Formula, Symmetry, Method, Remark, Result
Cs2PaI5Br, I4mm, r2SCAN+rVV10, -, unit-cell volume 812.5 Å³; number of atoms in the cell 18
Mg2SnZrO6, I4/m, rigid-ion Morse (force field), -, volume of the conventional unit cell (Z = 2) 247.8 Å³
HfZrS4, P-4m2, DFT-PBE, -, unit cell volume 123.9 Å³; number of formula units Z 1
CuAu3, Pm-3m, WC, -, volume of the conventional unit cell (4 atoms) 63.39 Å³
Pb4CdTe3Se2, C2/m, DFT-PBEsol, -, unit-cell volume 603.9 Å³; number of atoms in the cell 20
Ba2VN3, Cmcm, DFT-r2SCAN, -, unit-cell volume (Z = 4) 457.4 Å³
Nb2CoPt, P4/mmm, DFT-r2SCAN, -, unit-cell volume 61.56 Å³; number of formula units Z 1; volume per atom 15.39 Å³
Zn3Ga3SbAs2S3, Cm, DFT-r2SCAN, -, volume of the unit cell (Z = 2) 534.5 Å³; volume per atom 22.27 Å³
MoO2, Fd-3m, DFT-r2SCAN, -, unit cell volume 552.7 Å³; number of formula units Z 16
Mn5Fe4Pd, P4/mmm, WC, -, cell volume V (Z = 1) 115.4 Å³
Fe2MnPd, Cmmm, BLYP, not the ground state, unit cell volume (8 atoms) 113.7 Å³; volume per atom 14.21 Å³
Ca2NF (calcium nitride fluoride), P-3m1, DFT-PBEsol, -, cell volume V 61.51 Å³; number of atoms in the cell 4
HfZrC2, R-3m, PET-MAD-S 1.6 (machine-learned potential), -, cell volume V (hexagonal axes) 154.0 Å³; number of formula units Z 3; volume per atom 12.84 Å³
GaBNSb, R3m, DFT-PBEsol, -, cell volume (hexagonal axes) 180.3 Å³; number of formula units Z 3
Ne (neon), Im-3m, r2SCAN+D3(BJ), doubtful: two programs disagree under rVV10, volume of the conventional unit cell (2 atoms) 35.35 Å³; volume per atom 17.68 Å³
Li2MgH4, I4/mmm, DFT-r2SCAN, -, unit-cell volume 132.4 Å³; number of atoms in the cell 14; volume per atom 9.460 Å³
Mg4Sn3GeAs8, P1, PET-MAD-S 1.6 (machine-learned potential), -, unit-cell volume 433.2 Å³; number of formula units Z 1
Al2(CN2)3, R-3c, DFT-r2SCAN, -, cell volume V (hexagonal axes) 700.9 Å³; number of atoms in the cell 66
LaTiF7, P21, DFT-r2SCAN, -, unit cell volume (18 atoms) 283.5 Å³
PdTl6, P4/mmm, DFT-HSE06, -, unit cell volume (7 atoms) 196.1 Å³; volume per atom 28.01 Å³
Zn5Se4Te, I-4m2, DFT-PBE, -, volume of the unit cell (20 atoms) 493.8 Å³; volume per atom 24.69 Å³
BaTi5O11 (barium pentatitanate), P21/c, revPBE, -, volume of the conventional unit cell (68 atoms) 849.3 Å³
LuMg5Pd3Zn3, Imm2, PET-OMat-S (machine-learned potential), -, unit-cell volume 423.1 Å³; number of atoms in the cell 24
KV5Se8, Cm, DFT-r2SCAN, -, conventional cell volume (Z = 2) 598.1 Å³